DFT results

Within r2SCAN+rVV10, amorphous As50Se33Ga17 (remark: a learned potential made the glass) is found to have a harmonic lattice specific heat CV at 100 K of 0.221 J/g·K, a harmonic lattice specific heat CV at 150 K of 0.270 J/g·K, a harmonic lattice specific heat CV at 200 K of 0.294 J/g·K, a harmonic lattice specific heat CV at 250 K of 0.306 J/g·K, a harmonic lattice specific heat CV at 300 K of 0.313 J/g·K and a harmonic lattice specific heat CV at 400 K of 0.321 J/g·K.
amorphous SnO2-Al2O3-In2O3 (molar ratio 62.1:19.3:18.6) was studied in r2SCAN+rVV10 (remark: a learned potential made the glass), where its harmonic lattice specific heat CV at 100 K equals 0.165 J/g·K, its harmonic lattice specific heat CV at 150 K equals 0.252 J/g·K, its harmonic lattice specific heat CV at 200 K equals 0.323 J/g·K, its harmonic lattice specific heat CV at 250 K equals 0.377 J/g·K, its harmonic lattice specific heat CV at 300 K equals 0.418 J/g·K and its harmonic lattice specific heat CV at 400 K equals 0.470 J/g·K.
amorphous (Na2O)0.092(K2O)0.109(BaO)0.123(Al2O3)0.081(SiO2)0.024(P2O5)0.572 was studied in r2SCAN+rVV10 (remark: a learned potential made the glass), where its harmonic lattice specific heat CV at 100 K equals 0.298 J/g·K, its harmonic lattice specific heat CV at 150 K equals 0.425 J/g·K, its harmonic lattice specific heat CV at 200 K equals 0.527 J/g·K, its harmonic lattice specific heat CV at 250 K equals 0.610 J/g·K, its harmonic lattice specific heat CV at 300 K equals 0.677 J/g·K and its harmonic lattice specific heat CV at 400 K equals 0.780 J/g·K.
Within r2SCAN+rVV10, amorphous Nb2O5-Ta2O5-TeO2 (molar ratio 22.2:4.4:73.4) (remark: a learned potential made the glass) is found to have a harmonic lattice specific heat CV at 100 K of 0.180 J/g·K, a harmonic lattice specific heat CV at 150 K of 0.259 J/g·K, a harmonic lattice specific heat CV at 200 K of 0.318 J/g·K, a harmonic lattice specific heat CV at 250 K of 0.363 J/g·K, a harmonic lattice specific heat CV at 300 K of 0.395 J/g·K and a harmonic lattice specific heat CV at 400 K of 0.438 J/g·K.
Within r2SCAN+rVV10, amorphous Al0.73La0.27O1.15N0.24 (remark: a learned potential made the glass) is found to have a harmonic lattice specific heat CV at 100 K of 0.193 J/g·K, a harmonic lattice specific heat CV at 150 K of 0.301 J/g·K, a harmonic lattice specific heat CV at 200 K of 0.393 J/g·K, a harmonic lattice specific heat CV at 250 K of 0.466 J/g·K, a harmonic lattice specific heat CV at 300 K of 0.523 J/g·K and a harmonic lattice specific heat CV at 400 K of 0.600 J/g·K.
amorphous In2O3-Al2O3-HfO2 (molar ratio 65.5:11.5:23) was studied in r2SCAN+rVV10 (remark: a learned potential made the glass), where its harmonic lattice specific heat CV at 100 K equals 0.158 J/g·K, its harmonic lattice specific heat CV at 150 K equals 0.232 J/g·K, its harmonic lattice specific heat CV at 200 K equals 0.289 J/g·K, its harmonic lattice specific heat CV at 250 K equals 0.331 J/g·K, its harmonic lattice specific heat CV at 300 K equals 0.362 J/g·K and its harmonic lattice specific heat CV at 400 K equals 0.400 J/g·K.
amorphous Si0.11C0.76H0.13 (mass density 2.675 g cm⁻³) was studied in r2SCAN+rVV10 (remark: a learned potential made the glass), where its harmonic lattice specific heat CV at 500 K equals 1.22 J/g·K and its harmonic lattice specific heat CV at 600 K equals 1.38 J/g·K.
Within r2SCAN+rVV10, amorphous Te60Ge25As15 (remark: a learned potential made the glass) is found to have a harmonic lattice specific heat CV at 100 K of 0.183 J/g·K, a harmonic lattice specific heat CV at 150 K of 0.208 J/g·K, a harmonic lattice specific heat CV at 200 K of 0.219 J/g·K, a harmonic lattice specific heat CV at 250 K of 0.224 J/g·K, a harmonic lattice specific heat CV at 300 K of 0.228 J/g·K and a harmonic lattice specific heat CV at 400 K of 0.231 J/g·K.
amorphous Si86Ge14 oxide was studied in r2SCAN+rVV10 (remark: a learned potential made the glass), where its harmonic lattice specific heat CV at 500 K equals 0.890 J/g·K and its harmonic lattice specific heat CV at 600 K equals 0.948 J/g·K.
Co72Ta12B11Fe5 glass was studied in r2SCAN (remark: a learned potential made the glass), where its harmonic lattice specific heat CV at 100 K equals 0.188 J/g·K, its harmonic lattice specific heat CV at 150 K equals 0.254 J/g·K, its harmonic lattice specific heat CV at 200 K equals 0.291 J/g·K, its harmonic lattice specific heat CV at 250 K equals 0.313 J/g·K, its harmonic lattice specific heat CV at 300 K equals 0.327 J/g·K and its harmonic lattice specific heat CV at 400 K equals 0.342 J/g·K.
Within r2SCAN+rVV10, amorphous Si0.7Y0.24Al0.06O0.74N0.74 (remark: a learned potential made the glass) is found to have a harmonic lattice specific heat CV at 100 K of 0.197 J/g·K, a harmonic lattice specific heat CV at 150 K of 0.321 J/g·K, a harmonic lattice specific heat CV at 200 K of 0.428 J/g·K, a harmonic lattice specific heat CV at 250 K of 0.517 J/g·K, a harmonic lattice specific heat CV at 300 K of 0.591 J/g·K and a harmonic lattice specific heat CV at 400 K of 0.699 J/g·K.
amorphous Sn0.76Zn0.14In0.1O1.81 was studied in r2SCAN+rVV10 (remark: a learned potential made the glass), where its harmonic lattice specific heat CV at 500 K equals 0.449 J/g·K and its harmonic lattice specific heat CV at 600 K equals 0.463 J/g·K.
B20Co80 glass was studied in r2SCAN (remark: a learned potential made the glass), where its harmonic lattice specific heat CV at 500 K equals 0.477 J/g·K and its harmonic lattice specific heat CV at 600 K equals 0.485 J/g·K.
amorphous Si0.59C0.3H0.11 (mass density 2.535 g cm⁻³) was studied in r2SCAN+rVV10 (remark: a learned potential made the glass), where its harmonic lattice specific heat CV at 100 K equals 0.222 J/g·K, its harmonic lattice specific heat CV at 150 K equals 0.395 J/g·K, its harmonic lattice specific heat CV at 200 K equals 0.545 J/g·K, its harmonic lattice specific heat CV at 250 K equals 0.668 J/g·K, its harmonic lattice specific heat CV at 300 K equals 0.765 J/g·K and its harmonic lattice specific heat CV at 400 K equals 0.901 J/g·K.